Calculations on copper zinc tin sulfide (Cu$_{2}$ZnSnS$_{4}$) (space group #111) (at 300 K) with r2SCAN yield a median free path (heat carriers) of 170 nm, a median speed (heat carriers) of 2.6 km/s and a median lifetime (heat carriers) of 69 ps.

Calculations on TaMo2 (space group P-3m1) with r2SCAN yield an interband ε2 (0.5 eV) of 32, an interband ε2 (0.75 eV) of 34, an interband ε2 (1 eV) of 33, an interband ε2 (1.25 eV) of 36, an interband ε2 (1.5 eV) of 34 and an interband ε2 (2 eV) of 22.

With r2SCAN with HSE06 band edges, we obtain for LaPt$_{2}$ on a GaAs (110) substrate (remark: this method failed its lab check) an electron barrier of 0.49 eV and a hole barrier of 0.74 eV.

With r2SCAN, we obtain for Zn$_{4}$TaHf (space group #216) a field gradient Vzz (Hf) of -4.34 ×10²¹ V/m², a field gradient's asymmetry (Hf) of 0.00, a quadrupole coupling size (Hf) of 354 MHz, a highest NQR line (Hf) of 75.8 MHz, a field gradient Vzz (Ta) of -5.38 ×10²¹ V/m² and a field gradient's asymmetry (Ta) of 0.00.

Calculations on Zn$_{3}$Pd$_{2}$Ba (space group #63) with r2SCAN yield a colour CIELAB (L*) of 83, a colour CIELAB (a*) of -1, a colour CIELAB (b*) of 5 and a colour CIELAB (C*) of 5.

Calculations on In incorporated on the Cd sublattice in cadmium pyroborate (Cd$_{2}$B$_{2}$O$_{5}$) (space group #2) (site 2i at 0.25 0.78 0.63, in the growth that favours it most) with r2SCAN with HSE06 band edges yield a formation energy with Fermi level in mid gap of -0.44 eV.

With r2SCAN, we obtain for Ca19In8N7 (space group Fm-3m) a hydrostatic bulk modulus of 51.2 GPa.

With r2SCAN, we obtain for ordered Ga$_{1.5}$Al$_{0.5}$AsBi (space group #156) (remark: doubtful: two programs disagree under PBEsol; metallic, and in good metals electrons carry most of the heat; the lattice part leaves out scattering by electrons, so may be too high) a mean lattice thermal conductivity at 300 K of 8.845 W/(m K), a lattice thermal conductivity across the c axis at 300 K of 10.51 W/(m K), a lattice thermal conductivity along the c axis at 300 K of 5.509 W/(m K) and a mean lattice thermal conductivity at 300 K with a single isotope of each element of 8.895 W/(m K).

With r2SCAN+rVV10, we obtain for Ba3Bi2 (space group P-3m1) (at 600 K) a frequency below which heat is carried (50%) of 25 cm-1 and a frequency below which heat is carried (90%) of 63 cm-1.

Calculations on CoLa$_{2}$NaO$_{6}$ (space group #14) with r2SCAN+U yield an energy above hull of 85 meV/atom and a density of 6.09 g/cm³.

With r2SCAN+rVV10, we obtain for C$_{20}$H$_{10}$La$_{2}$O$_{18}$ (space group #2) an electron mass (at 8° from [101]) of 5.4 m_e, an electron mass (at 26° from [1−10]) of 17 m_e and an electron mass (at 19° from [11−1]) of 34 m_e.

Calculations on C$_{14}$H$_{20}$MnN$_{2}$O$_{14}$ (space group #2) with HSE06 yield a sizes of the largest moments within atomic spheres (Mn) of 4.30 μB.